Calculated properties

1. Au₄CoZn₅ in P4/mmm: r²SCAN log moment slope with log volume 0.92, hydrostatic bulk modulus 135 GPa
2. Co₃FeGe in Cmcm: r²SCAN log moment slope with log volume 0.70, hydrostatic bulk modulus 189 GPa
3. Sc5CoRh4 in P4/mmm: r²SCAN log moment slope with log volume 2.23, hydrostatic bulk modulus 139 GPa
4. CoGe₂ (cobalt digermanide) in I4/mcm: r²SCAN log moment slope with log volume 14.1, hydrostatic bulk modulus 141 GPa
5. IrLa₂Rh₄Sb₃ in P4̄m2: r²SCAN log moment slope with log volume 4.32, hydrostatic bulk modulus 132 GPa
6. Al₃C₃Mn₄Ti₂ in C2/c: r²SCAN log moment slope with log volume 1.71, hydrostatic bulk modulus 127 GPa
7. BFe₆P₂ in P6̄2m: r²SCAN log moment slope with log volume 1.09, hydrostatic bulk modulus 199 GPa
8. AlCo₆Sc₁₂ in Im3̄: r²SCAN log moment slope with log volume 4.23, hydrostatic bulk modulus 74.2 GPa